r2SCAN run on YTa2Fe2 (I4/mmm) finished: N(E_F) including spin-orbit coupling = 0.48 per eV per atom, cohesive energy with SOC = 5.55 eV atom⁻¹